Calculated properties

Compound  Symmetry  Functional  Result
GaLaGe  No. 187  PET-OMat-S (machine-learned potential)  volume of the conventional unit cell 70.87 Å³; number of atoms in the cell 3
GaPdRuZr  No. 216  HISS  volume of the conventional unit cell (16 atoms) 250.7 Å³
Hg₄STeSe₂  No. 8  DFT (LDA)  volume of the conventional unit cell 466.1 Å³; number of formula units Z 2
AgAu₂CuCs₄  No. 25  HISS  volume of the conventional unit cell (Z = 1) 346.0 Å³